First-principles data

tetragonal Fe2TiGe in P4/mmm; r2SCAN; ⟨q_Bader⟩(Fe) -0.16 e; ⟨q_Bader⟩(Ti) 1.29 e; ⟨q_Bader⟩(Ge) -0.98 e
orthorhombic LiScPaS4 in Imma; r2SCAN; ⟨q_Bader⟩(Li) 0.90 e; ⟨q_Bader⟩(Sc) 1.88 e; ⟨q_Bader⟩(Pa) 2.26 e; ⟨q_Bader⟩(S) -1.26 e
CuPdTe4 in P2/m; r2SCAN+rVV10; ⟨q_Bader⟩(Cu) 0.23 e; ⟨q_Bader⟩(Pd) -0.15 e; ⟨q_Bader⟩(Te) -0.02 e
monoclinic KTi2Cl7 in P2_1/m; r2SCAN+U+rVV10; ⟨q_Bader⟩(K) 0.91 e; ⟨q_Bader⟩(Ti) 1.90 e; ⟨q_Bader⟩(Cl) -0.67 e
AcNiSbH in P3m1; r2SCAN; ⟨q_Bader⟩(Ac) 1.79 e; ⟨q_Bader⟩(Ni) -0.31 e; ⟨q_Bader⟩(Sb) -0.98 e; ⟨q_Bader⟩(H) -0.50 e
tetragonal Dy2InGe2 in P4/mbm; r2SCAN; ⟨q_Bader⟩(Dy) 1.47 e; ⟨q_Bader⟩(In) -0.35 e; ⟨q_Bader⟩(Ge) -1.29 e
Hf2Cu2Sn in P4/mbm; r2SCAN; ⟨q_Bader⟩(Hf) 1.48 e; ⟨q_Bader⟩(Cu) -1.14 e; ⟨q_Bader⟩(Sn) -0.67 e
monoclinic NbOBr2Cl in C2; r2SCAN+rVV10; ⟨q_Bader⟩(Nb) 2.48 e; ⟨q_Bader⟩(O) -1.07 e; ⟨q_Bader⟩(Br) -0.46 e; ⟨q_Bader⟩(Cl) -0.49 e
tetragonal TiNiZn2 in I4/mmm; r2SCAN; ⟨q_Bader⟩(Ti) 1.32 e; ⟨q_Bader⟩(Ni) -0.81 e; ⟨q_Bader⟩(Zn) -0.25 e
rhombohedral NaY2PaS6 in R3; r2SCAN+rVV10; ⟨q_Bader⟩(Na) 0.87 e; ⟨q_Bader⟩(Y) 2.05 e; ⟨q_Bader⟩(Pa) 2.37 e; ⟨q_Bader⟩(S) -1.22 e